First-principles data

SrSeO$_{3}$ (strontium selenite) [Pnma], holes / r²SCAN with spin–orbit coupling / S at carrier concentration 1e+18 cm⁻³ and T = 900 K 820 μV/K / S at carrier concentration 1e+19 cm⁻³ and T = 900 K 621 μV/K / S at carrier concentration 1e+20 cm⁻³ and T = 900 K 423 μV/K / S at carrier concentration 1e+21 cm⁻³ and T = 900 K 224 μV/K
Er$_{5}$(BO$_{3}$)$_{2}$F$_{9}$ [C2/c] / r²SCAN shifted to the HSE06 gap / zero-frequency electronic refractive index 1.67 / high-frequency dielectric constant ε$_{∞}$ 2.79 / n at 589 nm 1.68 / Δn(λ → ∞) 0.028 / optical birefringence at 589 nm 0.029 / Abbe number (ν$_{d}$) 84